Computed values

With HSE06 + spin-orbit coupling, we obtain for orthorhombic Cd2GeP4 in No. 62 a Seebeck coefficient along a at zero doping and T = 600 K of 189 μV K⁻¹, a Seebeck coefficient along a at zero doping and T = 900 K of 273 μV K⁻¹, an intrinsic b-axis thermopower at 600 K of -898 μV K⁻¹, an intrinsic b-axis thermopower at 900 K of -611 μV K⁻¹, an undoped c-axis Seebeck coefficient at 600 K of 34 μV K⁻¹ and an undoped c-axis Seebeck coefficient at 900 K of -35 μV K⁻¹.

Calculations on hole transport in tetragonal ErBi2O4Br in No. 123 with HSE06 yield a maximum power factor divided by relaxation time at 300 K with a Seebeck coefficient magnitude of at least 100 μV/K of 10 ×10¹⁰ W/(m K² s).

Calculations on Fe5(BO3)4 in P-1 with r2SCAN+U yield a formation energy of -2.07 eV atom⁻¹.

Calculations on a neutral Y-on-Mg antisite in MgY2S4 in Cmc21 (28-atom cell, from the pure elements) with PET-OMat-S (machine-learned potential) yield a formation energy E_f of -1.43 eV.

Calculations on the (0 1 0) surface of monoclinic Ti7Nb3 in No. 12 (9.2 Å film) with PBEsol yield an E_surf of 2.02 J/m2.

Calculations on monoclinic Na2BaSrB2O6 in No. 8 with WC yield a formation energy of -2.75 eV atom⁻¹.

Calculations on rhombohedral SrSn3Se4 in No. 166 with HSE06 yield a calculated minimum direct energy gap of 0.45 eV.

With r2SCAN+rVV10 with HSE06 band edges, we obtain for a Cl-for-S substitution (Cl_S) in monoclinic Pt2SnS6 in No. 12 (site 4i at 0.33 0 0.9, in the growth that favours it most) (remark: further charges may be stable) a defect formation energy E^f for a mid-gap Fermi level of 0.61 eV.